First-principles data

Ba$_2$P$_7$I (No. 11)
functional: r2SCAN+rVV10
energy above the ground-state hull: 0.0 meV/atom
cohesive energy: 3.95 eV/atom
calculated density: 3.87 g cm⁻³
E$_{form}$ (SOC): -0.877 eV/atom

Ti$_3$Pt$_4$ (No. 139), +0.8% [100] uniaxial strain
functional: MEAM (force field)
lowest ω$_{opt}$(Γ) (< 0 if imaginary): 83.06 cm-1

Mg$_3$CdO$_4$ (No. 31)
functional: r²SCAN
Kurtz–Perry effective second-harmonic generation coefficient d$_{KP}$: 1.84 pm/V
largest nonlinear optical coefficient d with fundamental and second harmonic polarised in the same direction: 4.20 pm/V
Miller δ: 0.156 pm/V

TiVAl (No. 194)
functional: r²SCAN
magnitude of the V quadrupole coupling constant: 6.09 MHz
highest NQR transition frequency for V: 1.31 MHz
V$_{zz}$(Al): 1.47 ×10²¹ V/m²
quadrupole asymmetry parameter for aluminum: 0.00
magnitude of the Al quadrupole coupling constant: 5.20 MHz
highest NQR transition frequency for Al: 1.56 MHz

Ti$_2$SnN (No. 194)
functional: r²SCAN
heat of formation: -1.2 eV/atom

Mn$_5$ZnGa$_4$ (No. 123)
functional: GGA-PBEsol
cell parameter a: 2.678 angstrom
cell length c: 17.77 angstrom
calculated density: 8.066 g cm⁻³
mean distance to the closest neighbouring atom: 2.593 angstrom
minimum first-shell distance around Zn: 2.600 angstrom
maximum first-shell Zn–neighbour separation r$_{max}$: 2.678 angstrom

TiMoCu (No. 129), tantalum-for-titanium substitution (Ta$_{\mathrm{Ti}}$), on 1 of 8 sublattice sites
functional: GGA-PBEsol
DOS near E$_F$ (about ±0.4 eV): 0.576 states/eV per atom

Sn$_3$Pb$_3$STe$_5$ (No. 8)
functional: PET-OMAD-S (machine-learned potential)
remark: without LO-TO splitting
highest Γ-point phonon frequency: 162 cm-1

FePd$_2$PtNi$_4$ (No. 47)
functional: PET-OMat-S (machine-learned potential)
remark: without LO-TO splitting
highest Γ-point phonon frequency: 252 cm-1

tetragonal BiOCl (P4/nmm)
functional: r2SCAN shifted to the HSE06 gap + spin-orbit coupling
long-wavelength index of refraction: 2.40
high-frequency dielectric constant: 5.76
index of refraction at 589 nm: 2.51
static electronic birefringence: 0.199
birefringence at 589 nm: 0.228
V-number: 17
lab value: refractive index 2.15 (tetragonal, E0_1 type, at 589 nm), size of the birefringence 0.03 (bismoclite, at 589 nm)

Na$_2$PdH$_2$ (No. 139)
functional: r²SCAN
interband part of Im ε(ω) at a photon energy of 3 eV: 2.3
interband part of Im ε(ω) at a photon energy of 5 eV: 2.3

CrVO4-type vanadium(III) phosphate (No. 63)
functional: r2SCAN+U
m*$_{DOS}$ (electrons): 3.7 m₀
N$_c$ at room temperature: 1.8e+20 per cm³
energy difference from the first conduction band to the next with the same spin: 0.19 eV
effective hole mass: 7.5 m₀
density of states effective mass of holes: 9.7 m₀
valence band effective density of states N$_v$ at room temperature: 7.6e+20 per cm³

Ir$_3$Ga$_2$B (No. 25)
functional: r²SCAN
average interband ε₂ between 800 and 2500 nm: 22

zinc metasilicate ilmenite, T = 300 K
functional: r²SCAN
median phonon MFP for thermal transport: 48 nm
median speed of heat-carrying phonons: 4.5 km/s
median phonon lifetime (heat-carrying modes): 9.4 ps

VCr$_2$Ir$_3$ (No. 65)
functional: r²SCAN
elastic tensor component C$_{44}$: 187 GPa
elastic tensor component C$_{55}$: 191 GPa
elastic tensor component C$_{66}$: 211 GPa

MgSc$_5$N$_6$ (No. 12)
functional: r²SCAN
plasma energy: 2.96 eV
square root of the mean-square Fermi velocity: 3.83 ×10⁵ m/s
ρλ: 22.5 ×10⁻¹⁶ Ω m²
plasma frequency along the direction where it is lowest: 2.94 eV
maximum plasma frequency: 2.99 eV
resistivity–mean free path product along the best axis: 22.0 ×10⁻¹⁶ Ω m²